Computed values

[r²SCAN] monoclinic La4S2TeSeH4 [C2/m], under biaxial strain of +1.6% in the (001) plane: longest La bond length in the first coordination shell = 2.423 angstrom, relative change in the (001) interplanar spacing = -0.792 %